First-principles data

PBEsol predicts that monoclinic Ni₂Co₃V in C2/m, no. 12 (remark: doubtful) has a unit cell volume (Z = 2) of 126.3 Å³.

LDA gives tetragonal magnesium selenide in P4₂/mnm, no. 136 a unit cell volume of 216.7 Å³, a number of atoms in the cell of 8 and a volume per atom of 27.09 Å³.